First-principles data

| compound | symmetry | functional | result |
|---|---|---|---|
| C10H10ClNO3 | P21 | r²SCAN+rVV10 | shortest H–O bond length 0.98 Å; shortest C–H bond length 1.08 Å; shortest C–O bond length 1.22 Å; shortest C–N bond length 1.36 Å; C–C nearest-neighbor distance 1.39 Å; shortest C–Cl bond length 1.74 Å |
| K3PmY2Se6 | C2/m | r²SCAN+rVV10 | hole mass along the a-axis 0.53 m₀; m*h,b 0.53 m₀; mh* (⊥ ab plane) 2.9 m₀ |